Simulation summary

compound & space group & case & theory & result \\
\hline
HfO$_3$Zn & R$\bar{3}$c & - & the Bethe-Salpeter equation (on r²SCAN's bands) & BSE binding energy of the lowest singlet exciton 0.248 eV; f$_{osc}$ (first bright exciton, optimal polarization) 2.5 per nm³; total oscillator strength f$_{tot}$ of the first bright exciton 1.65 per nm³; offset above S$_1$ of the lowest singlet exciton that is not optically dark 0.000 meV; energy separation from S$_1$ to the first bright excitonic state 0.000 meV \\
AuBr$_5$K$_6$ & C2/m & - & r²SCAN+rVV10 & NN K–Br separation 3.25 Å; NN K–Au separation 3.30 Å \\
Be2AlO2N & Cmc21 & - & derived from HSE06, and from the study of self-trapping (r²SCAN, with the carrier's self-interaction removed), with any spin-orbit correction & calculated E$_g$ (incl. any SOC shift) − STH level depth 5.05 eV \\
CoGa2O4 & Fd-3m & - & derived from the RPA on the spins' coupling (on r²SCAN+U's orbitals) & energy gain of the best antiparallel spin arrangement over parallel alignment in the random phase approximation 7 meV per magnetic atom \\
LaInPO & R-3m & holes & HSE06 + SOC & Seebeck coefficient at room temperature and a carrier concentration of 1e+18 cm⁻³ 600 μV K⁻¹; Seebeck coefficient at room temperature and a carrier concentration of 1e+19 cm⁻³ 402 μV K⁻¹; Seebeck coefficient at room temperature and a carrier concentration of 1e+20 cm⁻³ 207 μV K⁻¹; Seebeck coefficient at room temperature and a carrier concentration of 1e+21 cm⁻³ 55 μV K⁻¹ \\
Bi$_2$NpO$_8$Tl & C2/m & - & r²SCAN shifted to the HSE06 gap & calculated optical absorption onset relative to E$_g$ 0.63 eV; energy at which direct absorption first reaches 10 per micrometre 2.16 eV; direct absorption coefficient at 589 nm 0.53 per μm; ideal solar cell efficiency for a 0.5 μm thick absorber with direct absorption only 16.7 % \\
As$_2$BaF$_8$ & C2/m & holes & HSE06 + SOC & Seebeck coefficient at 600 K and a carrier concentration of 1e+18 cm⁻³ 777 μV K⁻¹; Seebeck coefficient at 600 K and a carrier concentration of 1e+19 cm⁻³ 579 μV K⁻¹; Seebeck coefficient at 600 K and a carrier concentration of 1e+20 cm⁻³ 381 μV K⁻¹; Seebeck coefficient at 600 K and a carrier concentration of 1e+21 cm⁻³ 185 μV K⁻¹ \\
Cu3POSe3 & Cm & Cr on Cu's site, site 4b at 0.17 0.28 0.59, in the growth that favours it most & r²SCAN with HSE06 band edges & energy of defect formation with the Fermi level at the gap centre 3.84 eV \\